Calculated properties

orthorhombic Ag2 Ba2 O2 Se2 Zn1 (Cmce, no. 64) was studied in r²SCAN+rVV10, where its magnetic moment equals 0.00 μB/formula unit.
trigonal Cl6 Cr1 Mn1 Na1 (P-31c, no. 163) was studied in r²SCAN+U, where its magnetic moment equals 8.00 μB/formula unit.
Within DFT-PBEsol, Y5CoHg4 (P4/mmm) is found to have a magnetic moment of 0.47 μB/formula unit.
Within r²SCAN+rVV10, Mg2Cd3S5 (I-4m2) is found to have a magnetic moment of 0.00 μB/formula unit.
Within r²SCAN+rVV10, trigonal Ba1 Ni3 O6 (P-31m, no. 162) is found to have a magnetic moment of 0.00 μB/formula unit.
Sc3PbN (Pm-3m) was studied in DFT-PBE, where its magnetic moment equals 0.00 μB/formula unit.
Within r²SCAN+rVV10, rhombohedral Cl6 Cu1 Na3 (R-3m, no. 166) is found to have a magnetic moment of 0.00 μB/formula unit.
Hg4MnAl2Te8 (I-4m2) was studied in r²SCAN+rVV10, where its magnetic moment equals 0.00 μB/formula unit.